Calculated properties

[DFT-r2SCAN] Ba2Cu6P3 (#189): reflectivity at 450 nm = 45 %, reflectivity at 550 nm = 40 %, reflectivity at 633 nm = 42 %, reflectivity at 650 nm = 43 %
[DFT-r2SCAN] HfZrCo2 (P4/mmm): magnitude of C_Q(Zr) = 2.16 MHz, highest NQR transition frequency for Zr = 0.647 MHz, principal component of the electric field gradient at the cobalt site = 0.03 ×10²¹ V/m²
[DFT-r2SCAN] Hf2TeO6 (P21): magnetic moment = 0.00 μB per atom
[r2SCAN+rVV10 with HSE06 band edges] Mg3Te2Se (#9), F atom occupying a Te lattice site (F_Te), crystallographic site 4a located at 0.39, 0.08, 0.14: no. of unpaired e⁻ (charge +1) = 0.00, no. of unpaired e⁻ (charge 0) = 1, no. of unpaired e⁻ (charge -1) = 0.00
[DFT-PBEsol] C11b Cr2Al (#139), [100] axis strained uniaxially by -2% (remark: without LO-TO splitting): highest optical phonon frequency at Γ = 401 1/cm
[HSE06 + spin-orbit coupling] BaAg2SnTeS3 (P1): intrinsic thermopower along the most conductive direction at 900 K = 123 μV/K, intrinsic Seebeck coefficient along the second most conductive axis at 900 K = 45 μV/K, intrinsic Seebeck coefficient along the least conductive principal axis at 600 K = -357 μV/K, intrinsic Seebeck coefficient along the least conductive principal axis at 900 K = -127 μV/K
[DFT-HSE06] Sr3La4O9 (#9): theoretical direct band gap = 5.36 eV, theoretical density = 6.14 g/cm³, energy relative to the most stable decomposition products = 59 meV/atom
[MACE-MPA-0 (machine-learned potential)] ZrNi2Ge (P63/mmc): C44 = 78.78 GPa, Hill-averaged Poisson ratio = 0.292, polycrystalline longitudinal sound velocity = 5.875 km/s, S-wave velocity of the polycrystalline material = 3.183 km/s, Debye temperature from elastic constants = 433.6 K
[DFT-r2SCAN] IrWO6 (#14): shortest Ir–O bond length = 1.88 Å, shortest W–O bond length = 1.89 Å
[DFT-r2SCAN] Pu(NO2)3 (#160): n-type DOS effective mass = 12 m0, effective density of states in the conduction band at 300 K = 1e+21 cm⁻³, energy difference from the first conduction band to the next with the same spin = 0.00 eV, hole effective mass m_h* = 40 m0, hole DOS effective mass = 17 m0, valence-band effective DOS at 300 K = 1.7e+21 cm⁻³
[DFT-r2SCAN] LaSeF (P-6m2): powder d_eff = 20.5 pm/V, max. d_SHG (all polarizations parallel) = 29.7 pm/V, Miller δ = 0.185 pm/V
[rVV10] HfTaSe2Te2 (Cm), sheet, 2 layers: cleavage energy E_cl = 0.47 J m⁻²
[DFT-r2SCAN] Ag2V2O7 (#12): theoretical bandgap energy = 0.52 eV
[DFT-r2SCAN] Sc5Pd4Si6 (#71): stiffness coefficient c11 = 213 GPa, stiffness coefficient c12 = 107 GPa, stiffness coefficient c13 = 72.9 GPa, stiffness coefficient c22 = 261 GPa, stiffness coefficient c23 = 81.8 GPa, stiffness coefficient c33 = 206 GPa
[DFT-r2SCAN] V2Rh3Pd (#65): stiffness coefficient c44 = 137 GPa, stiffness coefficient c55 = 161 GPa, stiffness coefficient c66 = 154 GPa
[r2SCAN+rVV10] C13H15N3O8 (#2): n-type DOS effective mass = 12 m0, effective density of states in the conduction band at 300 K = 1e+21 cm⁻³, E_CB2 − E_CB1 = 0.02 eV, hole effective mass m_h* = 8.1 m0, hole DOS effective mass = 6.6 m0, valence-band effective DOS at 300 K = 4.2e+20 cm⁻³
[r2SCAN+U] LuRh0.25Ni0.75O3 (#62), statistically disordered mixed crystal: mean abs. μ_spin in Ni spheres = 1.33 μ_B, mean abs. μ_spin in Rh spheres = 0.46 μ_B
[DFT-HSE06] NaDyNiWO6 (P21), (001) surface, ending in half a plane of Na2O2 over 2 O, from the bulk band edges (remark: 4f levels left out): surface electron affinity = 1.51 eV
[r2SCAN+U] Ca4FeGa3O10 (#14): formation energy per atom = -2.65 eV atom⁻¹
[HSE12s] Pd3Sn2S2 (#199): electronic density of states near the Fermi level (within about 0.4 eV) = 0.272 states/eV per atom
[HSE06 + spin-orbit coupling] Li2TaO3 (#12), hole carriers: Seebeck coefficient at 600 K and a carrier concentration of 1e+18 cm⁻³ = 692 μV/K, Seebeck coefficient at 600 K and a carrier concentration of 1e+19 cm⁻³ = 494 μV/K, Seebeck coefficient at 600 K and a carrier concentration of 1e+20 cm⁻³ = 300 μV/K, Seebeck coefficient at 600 K and a carrier concentration of 1e+21 cm⁻³ = 129 μV/K
[DFT-r2SCAN] Ba6Ag2S (#14): distance to the convex hull = 43 meV/atom, crystal binding energy relative to isolated atoms = 2.94 eV atom⁻¹, theoretical density = 4.31 g/cm³
[DFT-r2SCAN] SiAs (#107) (remark: without LO-TO splitting): highest optical phonon frequency at Γ = 348 1/cm
[r2SCAN+rVV10 shifted to the HSE06 gap] C7H4FO5PZn2 (#14): E_onset (direct absorption, α = 1/μm) = 4.67 eV, theoretical absorption onset relative to the band gap = 0.00 eV, E_onset (direct absorption, α = 10/μm) = 4.72 eV, 589 nm absorption coefficient due to k-conserving transitions = 0.00 per μm, photovoltaic efficiency limit of a 0.5 μm film from direct optical transitions = 0.0 %
[DFT-r2SCAN] Sc3ZrAg2 (P4/mmm): Im ε_inter at ħω = 0.5 eV = 63, Im ε_inter at ħω = 0.75 eV = 36, Im ε_inter at ħω = 1 eV = 32, Im ε_inter at ħω = 1.25 eV = 31, Im ε_inter at ħω = 1.5 eV = 17, Im ε_inter at ħω = 2 eV = 12
[DFT-r2SCAN] SrFeRuGe2 (#119): ε_1 at 633 nm = 5.6, imaginary part of the dielectric function at 633 nm = 16
[r2SCAN+D3(BJ)] MoNbS4 (#51): formation energy per atom = -1.16 eV atom⁻¹
[HSE06, corrected for spin-orbit coupling] Mg3Sb2 (P-3m1): formation energy per atom = -0.48 eV atom⁻¹; vs experimental value: formation enthalpy -68.1 kcal/mol
[DFT-r2SCAN] CaSnTeO6 (#149): bulk modulus B = 107 GPa
[DFT-PBEsol] TaVPt6 (#65), +1.6% equibiaxial strain in (001): minimum optical phonon frequency ω_min at the Γ point (imaginary modes negative) = 52.61 1/cm
[RPA@r2SCAN] TiNbPtSi3 (Amm2) (remark: doubtful: it includes the strain energy of another functional's geometry): formation energy per atom = -0.44 eV atom⁻¹
[DFT-HSE06] orthorhombic Y2W3O12, O self-interstitial (O_i): (2+/1+) defect level above the top of the valence band = 0.02 eV, (2+/1+) defect level below the bottom of the conduction band = 6.13 eV, (1+/0) defect level above the top of the valence band = 0.99 eV, donor ionization energy (1+/0) = 5.16 eV, acceptor ionization energy (0/1−) = 3.64 eV, (0/1−) defect level below the bottom of the conduction band = 2.51 eV